Computed values

Q: What does MACE-MPA-0 (machine-learned potential) give for β-Y2Si2O7 in C2/m?
A: The conventional cell volume (Z = 2) is 296.0 Å³.

Q: What does PET-OMAD-S (machine-learned potential) give for Ag3Al5 in Fmm2?
A: The volume of the conventional unit cell (32 atoms) is 516.9 Å³.

Q: What does r²SCAN give for TiWB3 in Cmcm?
A: The unit cell volume (20 atoms) is 184.6 Å³ and the volume per atom is 9.230 Å³.

Task: estimate the r²SCAN result for Ba4SbCl5 in Immm.
Answer: conventional cell volume (Z = 2) 766.1 Å³

Task: estimate the r2SCAN+SOC result for NaAcPb2Se4 in I4/mmm.
Answer: unit cell volume 475.7 Å³ and number of formula units Z 2

Task: estimate the PET-OMAD-S (machine-learned potential) result for Co4Ga3Sn in P4/mmm.
Answer: volume of the unit cell 98.23 Å³ and number of formula units Z 1

Task: estimate the BEEF-vdW result for HfPt2Se3Te3 in P3m1.
Answer: cell volume V (9 atoms) 238.4 Å³

Task: estimate the PBE+U result for Ba3SrV2O9 in P63/mmc.
Answer: unit-cell volume 470.4 Å³, number of formula units Z 2 and volume per atom 15.68 Å³

Q: What does MACE-MPA-0 (machine-learned potential) give for BaSrPdGa in R3m?
A: The unit-cell volume (hexagonal axes, 12 atoms) is 439.5 Å³.

Q: What does MACE-MPA-0 (machine-learned potential) give for MnCo4 in I4/m?
A: The unit-cell volume (Z = 2) is 111.9 Å³ and the volume per atom is 11.19 Å³.

Q: What does r²SCAN give for Mg5Zn in Amm2?
A: The cell volume V is 249.4 Å³ and the number of formula units Z is 2.

Task: estimate the GGA-PBEsol result for EuRuIrGe2 in F222.
Answer: unit cell volume (20 atoms) 358.2 Å³